Calculated properties

r2SCAN+rVV10 predicts that trigonal Rb3Cu2AuCl8 in P-3m1 has an energy above hull of 90 meV/atom, a cohesive energy of 3.13 eV/atom, a states at Fermi level of 0.31 per eV per atom, an unenhanced Sommerfeld coefficient of 10.1 mJ/(mol K²), a density of 3.82 g/cm³ and a formation energy with spin-orbit coupling of -1.335 eV/atom. r2SCAN+rVV10 predicts that Ba3PtP in P21/c has an energy above hull of 38 meV/atom, a cohesive energy of 4.23 eV/atom, a states at Fermi level of 0.41 per eV per atom, an unenhanced Sommerfeld coefficient of 4.85 mJ/(mol K²), a density of 6.18 g/cm³ and a formation energy with spin-orbit coupling of -0.934 eV/atom. r2SCAN meta-GGA gives orthorhombic TiNb2Ge in Cmcm an energy above hull of 56 meV/atom, a cohesive energy of 5.77 eV/atom, a states at Fermi level of 0.64 per eV per atom, an unenhanced Sommerfeld coefficient of 6.00 mJ/(mol K²) and a density of 7.36 g/cm³. r2SCAN meta-GGA predicts that orthorhombic Au3Sn2Ge in Cmc2_1 has an energy above hull of 76 meV/atom, a cohesive energy of 3.46 eV/atom, a states at Fermi level of 0.40 per eV per atom, an unenhanced Sommerfeld coefficient of 5.64 mJ/(mol K²), a density of 11.15 g/cm³ and a formation energy with spin-orbit coupling of -0.024 eV/atom.